| formula | space group | case | measured | method | result |
|---|---|---|---|---|---|
| Ti2InGa | P4/mmm | - | - | PBEsol+DMFT | Sommerfeld coefficient γ 9.620 mJ/(mol K²) |
| alpha-strontium disilicide (SrSi2) | - | - | - | DFT (r2SCAN) | constant-volume heat capacity (Cv, 50 K) 18.6 J/(mol K); constant-volume heat capacity (Cv, 100 K) 40.2 J/(mol K); constant-volume heat capacity (Cv, 200 K) 60.6 J/(mol K); constant-volume heat capacity (Cv, 298 K) 67.5 J/(mol K); constant-volume heat capacity (Cv, 600 K) 72.9 J/(mol K); constant-volume heat capacity (Cv, 1000 K) 74.1 J/(mol K) |
| YSc3Ga2 | Immm | - | - | DFT (r2SCAN) | E above hull 93 meV atom⁻¹; energy of cohesion 4.11 eV per atom; density of states at the Fermi level 0.52 per eV per atom; unrenormalised electronic heat capacity coefficient 7.38 mJ/(mol K²); density ρ 4.38 g/cm³ |
| ScMg2Cu3 | P4/mmm | - | - | DFT (r2SCAN) | E above hull 59 meV atom⁻¹; energy of cohesion 3.31 eV per atom; density of states at the Fermi level 0.43 per eV per atom; unrenormalised electronic heat capacity coefficient 6.12 mJ/(mol K²); density ρ 4.96 g/cm³ |
| ScTiW | Imma | - | - | PBEsol+DMFT | Sommerfeld coefficient γ 16.161 mJ/(mol K²) |
| Pd15CuBi4 | P4/mmm | - | - | DFT (r2SCAN) | E above hull 12 meV atom⁻¹; energy of cohesion 3.93 eV per atom; density of states at the Fermi level 0.34 per eV per atom; unrenormalised electronic heat capacity coefficient 16.0 mJ/(mol K²); density ρ 12.46 g/cm³; E_form (SOC) -0.157 eV per atom |
| MnRh5In4 | P4/mmm | - | - | DFT (r2SCAN) | E above hull 17 meV atom⁻¹; energy of cohesion 4.52 eV per atom; density of states at the Fermi level 0.25 per eV per atom; unrenormalised electronic heat capacity coefficient 5.8 mJ/(mol K²); density ρ 10.69 g/cm³ |
| B20 rhodium silicide (RhSi) | - | - | - | PET-OMAD-S (machine-learned potential) | lowest ω_opt(Γ) (< 0 if imaginary) 94.08 cm-1; average linear CTE at room temperature 10.16 ×10⁻⁶ K⁻¹; Grüneisen γ(300 K) 2.388; heat capacity Cp at room temperature 45.64 J/(mol K); S(298.15 K) 52.50 J/(mol K) |
| NiSb2 | Pnnm | - | - | DFT (r2SCAN) | constant-volume heat capacity (Cv, 50 K) 24.6 J/(mol K); constant-volume heat capacity (Cv, 100 K) 51.0 J/(mol K); constant-volume heat capacity (Cv, 200 K) 67.2 J/(mol K); constant-volume heat capacity (Cv, 298 K) 71.1 J/(mol K); constant-volume heat capacity (Cv, 600 K) 73.8 J/(mol K); constant-volume heat capacity (Cv, 1000 K) 74.4 J/(mol K) |
| Ni6AuZn5 | P2/m | - | - | DFT (r2SCAN) | E above hull 24 meV atom⁻¹; energy of cohesion 3.41 eV per atom; density of states at the Fermi level 0.34 per eV per atom; unrenormalised electronic heat capacity coefficient 9.5 mJ/(mol K²); density ρ 10.1 g/cm³; E_form (SOC) -0.196 eV per atom |
| IrCuZn | C2/m | - | - | DFT (r2SCAN) | E above hull 98 meV atom⁻¹; energy of cohesion 4.23 eV per atom; density of states at the Fermi level 0.38 per eV per atom; unrenormalised electronic heat capacity coefficient 2.67 mJ/(mol K²); density ρ 13.55 g/cm³; E_form (SOC) -0.063 eV per atom |
| Hf3Zr3CoIn2 | P-62m | - | - | PBEsol+DMFT | Sommerfeld coefficient γ 34.398 mJ/(mol K²) |
| BaNi2Bi2 | I4/mmm | - | - | DFT (r2SCAN) | E above hull 140 meV atom⁻¹; energy of cohesion 3.52 eV per atom; density of states at the Fermi level 0.56 per eV per atom; unrenormalised electronic heat capacity coefficient 6.55 mJ/(mol K²); density ρ 8.99 g/cm³; E_form (SOC) -0.306 eV per atom |
| Sr2IrAl | R3m | - | - | r2SCAN+rVV10 | E above hull 58 meV atom⁻¹; energy of cohesion 4.26 eV per atom; density of states at the Fermi level 0.62 per eV per atom; unrenormalised electronic heat capacity coefficient 5.80 mJ/(mol K²); density ρ 5.02 g/cm³; E_form (SOC) -0.434 eV per atom |
| YCrGa5 | P4/mmm | - | - | DFT (r2SCAN) | E above hull 54 meV atom⁻¹; energy of cohesion 3.45 eV per atom; density of states at the Fermi level 0.35 per eV per atom; unrenormalised electronic heat capacity coefficient 5.74 mJ/(mol K²); density ρ 6.33 g/cm³ |
| Pt2ZnAl3 | Pmc21 | - | - | DFT (r2SCAN) | E above hull 71 meV atom⁻¹; energy of cohesion 4.77 eV per atom; density of states at the Fermi level 0.17 per eV per atom; unrenormalised electronic heat capacity coefficient 2.34 mJ/(mol K²); density ρ 9.92 g/cm³; E_form (SOC) -0.818 eV per atom |
| Sr2Ni5Sn4 | C2/m | - | - | DFT (r2SCAN) | E above hull 48 meV atom⁻¹; energy of cohesion 3.97 eV per atom; density of states at the Fermi level 0.46 per eV per atom; unrenormalised electronic heat capacity coefficient 12.0 mJ/(mol K²); density ρ 6.88 g/cm³; E_form (SOC) -0.339 eV per atom |
| tilasite (CaMg(AsO4)F) | - | - | - | DFT (r2SCAN) | vibrational entropy at 50 K 8.0 J/(mol K); vibrational entropy at 100 K 35.2 J/(mol K); vibrational entropy at 200 K 96.8 J/(mol K); vibrational entropy at 298 K 150.4 J/(mol K); vibrational entropy at 600 K 268.0 J/(mol K); vibrational entropy at 1000 K 364.8 J/(mol K) |
| CoCuAl3 | R3m | (11-20) surface, 4.1 Å film | - | PBEsol+DMFT | Sommerfeld coefficient γ 54.85 mJ/(mol K²) |
| WNi2 | Cmcm | - | - | PBEsol+DMFT | Sommerfeld coefficient γ 3.231 mJ/(mol K²) |
| TlNiAtO6 | P312 | - | - | r2SCAN+U | E above hull 90 meV atom⁻¹; density of states at the Fermi level 0.12 per eV per atom; unrenormalised electronic heat capacity coefficient 2.61 mJ/(mol K²); density ρ 8.23 g/cm³; E_form (SOC) -0.524 eV per atom |
| BaMgAu2Zn | I-4m2 | - | - | DFT (r2SCAN) | E above hull 21 meV atom⁻¹; energy of cohesion 3.01 eV per atom; density of states at the Fermi level 0.40 per eV per atom; unrenormalised electronic heat capacity coefficient 4.70 mJ/(mol K²); density ρ 8.63 g/cm³; E_form (SOC) -0.610 eV per atom |
| palladium(II) selenide (PdSe) | R-3m | - | - | PBEsol+DMFT | Sommerfeld coefficient γ 2.568 mJ/(mol K²) |
| PtRh | R-3m | - | - | PBEsol+DMFT | Sommerfeld coefficient γ 9.436 mJ/(mol K²) |
| La8Bi4AsTe3 | R-3m | - | - | r2SCAN+rVV10 | E above hull 22 meV atom⁻¹; energy of cohesion 5.00 eV per atom; density of states at the Fermi level 0.43 per eV per atom; unrenormalised electronic heat capacity coefficient 16.2 mJ/(mol K²); density ρ 7.24 g/cm³; E_form (SOC) -1.578 eV per atom |
| Cs2Be2F7 | C2/m | - | - | DFT (r2SCAN) | E above hull 59 meV atom⁻¹; energy of cohesion 4.39 eV per atom; density of states at the Fermi level 0.12 per eV per atom; unrenormalised electronic heat capacity coefficient 3.1 mJ/(mol K²); density ρ 3.73 g/cm³ |
| Ni4RuGa5 | P4/mmm | - | - | DFT (r2SCAN) | E above hull 45 meV atom⁻¹; energy of cohesion 4.27 eV per atom; density of states at the Fermi level 0.44 per eV per atom; unrenormalised electronic heat capacity coefficient 10.4 mJ/(mol K²); density ρ 9.26 g/cm³ |
| Co2HfGe2 | I4/mmm | - | - | PBEsol+DMFT | Sommerfeld coefficient γ 10.070 mJ/(mol K²) |
| zinc-blende BP | F-43m | - | linear thermal expansion coefficient = 2.9 10⁻⁶/K (300 K), heat capacity = 29.6 J/(mol K) (300 K), standard entropy = 6.4 cal/(mol K) (cubic, 298 K) | DFT (r2SCAN) | average linear CTE at room temperature 2.975 ×10⁻⁶ K⁻¹; Grüneisen γ(300 K) 0.737; heat capacity Cp at room temperature 28.98 J/(mol K); S(298.15 K) 18.942 J/(mol K) |
| CaRh3GaGe | P-6m2 | - | - | PBEsol+DMFT | Sommerfeld coefficient γ 6.804 mJ/(mol K²) |
| KCa(NH2)3 | P21/c | - | - | DFT (r2SCAN) | vibrational entropy at 50 K 20 J/(mol K); vibrational entropy at 100 K 57 J/(mol K); vibrational entropy at 200 K 131 J/(mol K); vibrational entropy at 298 K 191 J/(mol K); vibrational entropy at 600 K 319 J/(mol K); vibrational entropy at 1000 K 426 J/(mol K) |
| Er2O2S | P-3m1 | - | - | DFT (r2SCAN) | vibrational entropy at 50 K 9.0 J/(mol K); vibrational entropy at 100 K 33.0 J/(mol K); vibrational entropy at 200 K 81.5 J/(mol K); vibrational entropy at 298 K 120.5 J/(mol K); vibrational entropy at 600 K 199.5 J/(mol K); vibrational entropy at 1000 K 261.0 J/(mol K) |